DFT results

Compound; Symmetry; Method; Remark; Magnetic moment [μB/formula unit]
Rb5Te2Br; R3m, No. 160; r²SCAN; -; 0.00
KFe2Ni4Se2; P4/mmm; GGA-PBE; -; 0.00
Rb7Hg4TlTe4; P-43m, No. 215; r²SCAN+rVV10; -; 0.00
Rb3NaBe4As4; Cm, No. 8; r²SCAN+rVV10; -; 0.00
Co2ZnGa; I4/mmm, No. 139; HSE; -; 0.00
Cs3Tl2Cl5; Cmmm, No. 65; r²SCAN+rVV10; -; 0.00
Rb2SnBr4; Cmce; r²SCAN+rVV10; -; 0.00
NaLaLu2O5; Cm, No. 8; r²SCAN+rVV10; -; 0.00
CsPbMgCl6; P312, No. 149; r²SCAN+rVV10; -; 0.00
TlAuPaTe3; P21/m, No. 11; r²SCAN+rVV10; -; 0.00
La2RuI2; R-3m, No. 166; optB86b-vdW; -; 0.00
MgHgO2; R-3m, No. 166; HSE; -; 0.00
TlLa15BiIn15O48; P1, No. 1; HSE; -; 0.00
CoNi6Ga; P4/mmm; r²SCAN; -; 5.42
CuMnSeBr; P4/nmm, No. 129; GGA-PBE; -; 0.00
BaFe2O4; Cmc21, No. 36; r²SCAN; -; 0.00
La2Co7O2S8; P-4m2, No. 115; r²SCAN; -; 0.00
Heusler Co2MnGa; -; N12; -; 4.06
Ni2Si; P-62m, No. 189; r²SCAN; -; 0.00
Ti4MnSe8; R-3m, No. 166; rev-vdW-DF2; other calculations of this phase find no net moment; 4.64
Rh2Ge; Pnma; OFR2; -; 0.00
NbSe2; P63/mmc, No. 194; r²SCAN+rVV10; -; 0.00
SrMg4Ga; Cmcm, No. 63; r²SCAN; -; 0.00
CaPr2YZn2; P4/mmm, No. 123; r²SCAN; 4f moments left out; 0.00